DFT results

| Formula | Space group | Theory | Energy above hull [meV/atom] | Cohesive energy [eV/atom] | States at Fermi level [per eV per atom] | Unenhanced Sommerfeld coefficient [mJ/(mol K²)] | Density [g/cm³] |
|---|---|---|---|---|---|---|---|
| ScAgIn | P-62m | r²SCAN | 9 | 3.50 | 0.38 | 2.70 | 7.19 |
| KPd2P2 | C2/m | r²SCAN | 1 | 3.74 | 0.27 | 3.25 | 4.64 |
| Ca2FeAlAsO3 | P4/nmm | r²SCAN | 0.0 | 5.44 | 0.09 | 1.76 | 4.44 |
| CoNi2Cu | R-3m | r²SCAN | 38 | 4.46 | 0.83 | 7.76 | 9.24 |